DFT results

When trigonal Ge₅As₂Te₈ [P3̄m1] is calculated with HSE06 with spin–orbit coupling, the σa/τ (undoped, 300 K) is 0.19 ×10¹⁸ per Ω m s and the σa/τ (undoped, 600 K) is 1.6 ×10¹⁸ per Ω m s.
When B1 BaTe is calculated with HSE06 with spin–orbit coupling, the ratio of electrical conductivity to relaxation time at 900 K without doping is 3.3e-05 ×10¹⁸ per Ω m s.
When Ag2CuTaTe4 [P-42m] is calculated with r2SCAN with spin–orbit coupling, the σa/τ (undoped, 600 K) is 5.4e-05 ×10¹⁸ per Ω m s, the σa/τ (undoped, 900 K) is 0.0051 ×10¹⁸ per Ω m s, the σcc/τ at zero doping and T = 600 K is 3.6e-05 ×10¹⁸ per Ω m s and the σcc/τ at zero doping and T = 900 K is 0.0037 ×10¹⁸ per Ω m s.
When chalcopyrite Ga₀.₅Al₀.₅As is calculated with r2SCAN with spin–orbit coupling, the ratio of electrical conductivity to relaxation time at 900 K without doping is 0.00034 ×10¹⁸ per Ω m s.
When monoclinic RhSnS [P2₁/c] is calculated with r2SCAN with spin–orbit coupling (remark: The undoped crystal's own electrons and holes change the coefficient by 10 μV/K or more up to 10¹⁸ per cm³ at 300 K, up to 10¹⁹ at 600 K and up to 10²⁰ at 900 K, and the second set's often at heavier doping and lower temperature too. Those values hang on the gap, and on giving electrons and holes the same relaxation time. r2SCAN usually makes a gap too narrow. HSE06 gives these bands a gap of 0.53 eV), the σ/τ in the direction of maximum conductivity at zero doping and T = 300 K is 0.036 ×10¹⁸ per Ω m s, the σ/τ in the direction of maximum conductivity at zero doping and T = 600 K is 1.2 ×10¹⁸ per Ω m s, the σ/τ in the direction of maximum conductivity at zero doping and T = 900 K is 4.9 ×10¹⁸ per Ω m s, the undoped σ/τ along the second-best conducting axis at room temperature is 0.033 ×10¹⁸ per Ω m s, the undoped σ/τ along the second-best conducting axis at 600 K is 1.1 ×10¹⁸ per Ω m s and the undoped σ/τ along the second-best conducting axis at 900 K is 4.1 ×10¹⁸ per Ω m s.
We ran r2SCAN with spin–orbit coupling on monoclinic Cu₂CdSnSe₂S₂ [C2] (remark: The undoped crystal's own electrons and holes change the coefficient by 10 μV/K or more up to 10¹⁹ per cm³ at 300 K, up to 10²⁰ at 600 K and up to 10²⁰ at 900 K, and the second set's often at heavier doping and lower temperature too. Those values, of which some even have their sign reversed, hang on the gap, and on giving electrons and holes the same relaxation time. r2SCAN usually makes a gap too narrow. HSE06 gives these bands a gap of 0.83 eV) and found that its ratio of electrical conductivity to relaxation time at room temperature without doping is 0.14 ×10¹⁸ per Ω m s, its ratio of electrical conductivity to relaxation time at 600 K without doping is 0.94 ×10¹⁸ per Ω m s and its ratio of electrical conductivity to relaxation time at 900 K without doping is 2.3 ×10¹⁸ per Ω m s.
We ran r2SCAN with spin–orbit coupling on rhombohedral CaCu₄As₂ [R3̄m] (remark: The undoped crystal's own electrons and holes change the coefficient by 10 μV/K or more up to 10²¹ per cm³ at 300 K, up to 10²¹ at 600 K and up to 10²¹ at 900 K, and the second set's often at heavier doping and lower temperature too. Those values, of which some even have their sign reversed, hang on the overlap, and on giving electrons and holes the same relaxation time. r2SCAN can close a real gap. HSE06 gives these bands no gap) and found that its ratio of electrical conductivity to relaxation time at room temperature without doping is 210 ×10¹⁸ per Ω m s, its ratio of electrical conductivity to relaxation time at 600 K without doping is 210 ×10¹⁸ per Ω m s and its ratio of electrical conductivity to relaxation time at 900 K without doping is 210 ×10¹⁸ per Ω m s.
When RuB2 [Pmmn] is calculated with HSE06 with spin–orbit coupling, the ratio of electrical conductivity to relaxation time at room temperature without doping is 300 ×10¹⁸ per Ω m s, the ratio of electrical conductivity to relaxation time at 600 K without doping is 300 ×10¹⁸ per Ω m s and the ratio of electrical conductivity to relaxation time at 900 K without doping is 300 ×10¹⁸ per Ω m s.
We ran r2SCAN with spin–orbit coupling on Sr3Ca3As4P2 [P-62m] (remark: The undoped crystal's own electrons and holes change the coefficient by 10 μV/K or more up to 10¹⁹ per cm³ at 600 K and up to 10²⁰ at 900 K, and the second set's often at heavier doping and lower temperature too. Those values, of which some even have their sign reversed, hang on the gap, and on giving electrons and holes the same relaxation time. r2SCAN usually makes a gap too narrow. HSE06 gives these bands a gap of 0.65 eV) and found that its ratio of electrical conductivity to relaxation time at room temperature without doping is 0.0022 ×10¹⁸ per Ω m s, its ratio of electrical conductivity to relaxation time at 600 K without doping is 0.19 ×10¹⁸ per Ω m s and its ratio of electrical conductivity to relaxation time at 900 K without doping is 1.1 ×10¹⁸ per Ω m s.
When orthorhombic RuAsP [Pmn2₁] is calculated with HSE06 with spin–orbit coupling, the σa/τ (undoped, 600 K) is 0.00085 ×10¹⁸ per Ω m s, the σa/τ (undoped, 900 K) is 0.039 ×10¹⁸ per Ω m s, the undoped electrical conductivity over relaxation time along the b axis at 600 K is 0.00078 ×10¹⁸ per Ω m s, the undoped electrical conductivity over relaxation time along the b axis at 900 K is 0.037 ×10¹⁸ per Ω m s, the σcc/τ at zero doping and T = 600 K is 0.00096 ×10¹⁸ per Ω m s and the σcc/τ at zero doping and T = 900 K is 0.042 ×10¹⁸ per Ω m s.
When hexagonal CaCuP [P6₃/mmc] is calculated with HSE06 with spin–orbit coupling, the σa/τ (undoped, 300 K) is 0.0019 ×10¹⁸ per Ω m s, the σa/τ (undoped, 600 K) is 0.28 ×10¹⁸ per Ω m s, the σa/τ (undoped, 900 K) is 1.9 ×10¹⁸ per Ω m s, the σcc/τ at zero doping and T = 300 K is 0.00069 ×10¹⁸ per Ω m s, the σcc/τ at zero doping and T = 600 K is 0.10 ×10¹⁸ per Ω m s and the σcc/τ at zero doping and T = 900 K is 0.67 ×10¹⁸ per Ω m s.
We ran HSE06 with spin–orbit coupling on orthorhombic SrCuScSe₂S [Cmcm] and found that its ratio of electrical conductivity to relaxation time at 900 K without doping is 0.00026 ×10¹⁸ per Ω m s.
We ran HSE06 with spin–orbit coupling on tetragonal BeZnSn₂As₄ [I4̄] and found that its ratio of electrical conductivity to relaxation time at 600 K without doping is 7.2e-05 ×10¹⁸ per Ω m s and its ratio of electrical conductivity to relaxation time at 900 K without doping is 0.0058 ×10¹⁸ per Ω m s.
We ran r2SCAN with spin–orbit coupling on hexagonal Ba₃CrN₃ [P6₃/m] (remark: The undoped crystal's own electrons and holes change the coefficient by 10 μV/K or more up to 10²⁰ per cm³ at 300 K, up to 10²¹ at 600 K and up to 10²¹ at 900 K, and the second set's often at heavier doping and lower temperature too. Those values, of which some even have their sign reversed, hang on the overlap, and on giving electrons and holes the same relaxation time. r2SCAN can close a real gap. HSE06 gives these bands no gap) and found that its σa/τ (undoped, 300 K) is 2.6 ×10¹⁸ per Ω m s, its σa/τ (undoped, 600 K) is 2.6 ×10¹⁸ per Ω m s, its σa/τ (undoped, 900 K) is 2.8 ×10¹⁸ per Ω m s, its σcc/τ at zero doping and T = 300 K is 82 ×10¹⁸ per Ω m s, its σcc/τ at zero doping and T = 600 K is 83 ×10¹⁸ per Ω m s and its σcc/τ at zero doping and T = 900 K is 84 ×10¹⁸ per Ω m s.
When Ba2ZnZrS5 [Cmc21] is calculated with r2SCAN with spin–orbit coupling (remark: The undoped crystal's own electrons and holes change the coefficient by 10 μV/K or more up to 10¹⁸ per cm³ at 900 K, and the second set's often at heavier doping and lower temperature too. Those values hang on the gap, and on giving electrons and holes the same relaxation time. r2SCAN usually makes a gap too narrow. HSE06 gives these bands a gap of 1.78 eV), the σa/τ (undoped, 600 K) is 9.9e-05 ×10¹⁸ per Ω m s, the σa/τ (undoped, 900 K) is 0.010 ×10¹⁸ per Ω m s, the undoped electrical conductivity over relaxation time along the b axis at 600 K is 9.2e-06 ×10¹⁸ per Ω m s, the undoped electrical conductivity over relaxation time along the b axis at 900 K is 0.00069 ×10¹⁸ per Ω m s, the σcc/τ at zero doping and T = 600 K is 3.4e-05 ×10¹⁸ per Ω m s and the σcc/τ at zero doping and T = 900 K is 0.0031 ×10¹⁸ per Ω m s.
We ran r2SCAN with spin–orbit coupling on kravtsovite (PdAg₂S) (remark: The undoped crystal's own electrons and holes change the coefficient by 10 μV/K or more up to 10²¹ per cm³ at 300 K, up to 10²¹ at 600 K and up to 10²¹ at 900 K, and the second set's often at heavier doping and lower temperature too. Those values, of which some even have their sign reversed, hang on the overlap, and on giving electrons and holes the same relaxation time. r2SCAN can close a real gap. HSE06 gives these bands no gap) and found that its σa/τ (undoped, 300 K) is 27 ×10¹⁸ per Ω m s, its σa/τ (undoped, 600 K) is 26 ×10¹⁸ per Ω m s, its σa/τ (undoped, 900 K) is 25 ×10¹⁸ per Ω m s, its undoped electrical conductivity over relaxation time along the b axis at room temperature is 60 ×10¹⁸ per Ω m s, its undoped electrical conductivity over relaxation time along the b axis at 600 K is 61 ×10¹⁸ per Ω m s and its undoped electrical conductivity over relaxation time along the b axis at 900 K is 64 ×10¹⁸ per Ω m s.
When Sr3Sc2Bi4 [C2/m] is calculated with r2SCAN with spin–orbit coupling (remark: The undoped crystal's own electrons and holes change the coefficient by 10 μV/K or more up to 10¹⁸ per cm³ at 300 K, up to 10²⁰ at 600 K and up to 10²⁰ at 900 K, and the second set's often at heavier doping and lower temperature too. Those values hang on the gap, and on giving electrons and holes the same relaxation time. r2SCAN usually makes a gap too narrow), the σ/τ in the direction of maximum conductivity at zero doping and T = 300 K is 0.060 ×10¹⁸ per Ω m s, the σ/τ in the direction of maximum conductivity at zero doping and T = 600 K is 1.5 ×10¹⁸ per Ω m s, the σ/τ in the direction of maximum conductivity at zero doping and T = 900 K is 4.7 ×10¹⁸ per Ω m s, the undoped σ/τ along the second-best conducting axis at room temperature is 0.021 ×10¹⁸ per Ω m s, the undoped σ/τ along the second-best conducting axis at 600 K is 0.51 ×10¹⁸ per Ω m s and the undoped σ/τ along the second-best conducting axis at 900 K is 1.7 ×10¹⁸ per Ω m s.
We ran r2SCAN with spin–orbit coupling on CuAl3P2Se2 [P-4m2] (remark: The undoped crystal's own electrons and holes change the coefficient by 10 μV/K or more up to 10¹⁸ per cm³ at 900 K, and the second set's often at heavier doping and lower temperature too. Those values hang on the gap, and on giving electrons and holes the same relaxation time. r2SCAN usually makes a gap too narrow. HSE06 gives these bands a gap of 1.87 eV) and found that its ratio of electrical conductivity to relaxation time at 600 K without doping is 0.00014 ×10¹⁸ per Ω m s and its ratio of electrical conductivity to relaxation time at 900 K without doping is 0.012 ×10¹⁸ per Ω m s.
We ran r2SCAN with spin–orbit coupling on tetragonal HfZr₂Pt₄Sb₄ [I4̄2m] (remark: The undoped crystal's own electrons and holes change the coefficient by 10 μV/K or more up to 10¹⁸ per cm³ at 900 K, and the second set's often at heavier doping and lower temperature too. Those values hang on the gap, and on giving electrons and holes the same relaxation time. HSE06 gives these bands a gap of 1.15 eV) and found that its ratio of electrical conductivity to relaxation time at 600 K without doping is 0.00053 ×10¹⁸ per Ω m s and its ratio of electrical conductivity to relaxation time at 900 K without doping is 0.022 ×10¹⁸ per Ω m s.
When α-SnO [P4/nmm] is calculated with r2SCAN with spin–orbit coupling (remark: The undoped crystal's own electrons and holes change the coefficient by 10 μV/K or more up to 10²⁰ per cm³ at 300 K, up to 10²⁰ at 600 K and up to 10²⁰ at 900 K, and the second set's often at heavier doping and lower temperature too. Those values, of which some even have their sign reversed, hang on the gap, and on giving electrons and holes the same relaxation time. r2SCAN usually makes a gap too narrow. HSE06 gives these bands a gap of 0.27 eV), the σa/τ (undoped, 300 K) is 1.2 ×10¹⁸ per Ω m s, the σa/τ (undoped, 600 K) is 4.4 ×10¹⁸ per Ω m s, the σa/τ (undoped, 900 K) is 8.4 ×10¹⁸ per Ω m s, the σcc/τ at zero doping and T = 300 K is 0.96 ×10¹⁸ per Ω m s, the σcc/τ at zero doping and T = 600 K is 3.3 ×10¹⁸ per Ω m s and the σcc/τ at zero doping and T = 900 K is 6.3 ×10¹⁸ per Ω m s.
When tetragonal BaMg₂Ge₂ [I4/mmm] is calculated with HSE06 with spin–orbit coupling, the σa/τ (undoped, 300 K) is 74 ×10¹⁸ per Ω m s, the σa/τ (undoped, 600 K) is 78 ×10¹⁸ per Ω m s, the σa/τ (undoped, 900 K) is 84 ×10¹⁸ per Ω m s, the σcc/τ at zero doping and T = 300 K is 70 ×10¹⁸ per Ω m s, the σcc/τ at zero doping and T = 600 K is 75 ×10¹⁸ per Ω m s and the σcc/τ at zero doping and T = 900 K is 87 ×10¹⁸ per Ω m s.
When CdIn2SiAs4 [I-42m] is calculated with HSE06 with spin–orbit coupling, the ratio of electrical conductivity to relaxation time at 600 K without doping is 0.00035 ×10¹⁸ per Ω m s and the ratio of electrical conductivity to relaxation time at 900 K without doping is 0.015 ×10¹⁸ per Ω m s.
When monoclinic Pt₃Si is calculated with r2SCAN with spin–orbit coupling (remark: The undoped crystal's own electrons and holes change the coefficient by 10 μV/K or more up to 10²¹ per cm³ at 300 K, up to 10²¹ at 600 K and up to 10²¹ at 900 K, and the second set's often at heavier doping and lower temperature too. Those values hang on the overlap, and on giving electrons and holes the same relaxation time), the ratio of electrical conductivity to relaxation time at room temperature without doping is 67 ×10¹⁸ per Ω m s, the ratio of electrical conductivity to relaxation time at 600 K without doping is 76 ×10¹⁸ per Ω m s and the ratio of electrical conductivity to relaxation time at 900 K without doping is 87 ×10¹⁸ per Ω m s.
When monoclinic BiAs₃S₆ [P2₁/m] is calculated with HSE06 with spin–orbit coupling, the ratio of electrical conductivity to relaxation time at 600 K without doping is 5.1e-05 ×10¹⁸ per Ω m s and the ratio of electrical conductivity to relaxation time at 900 K without doping is 0.0046 ×10¹⁸ per Ω m s.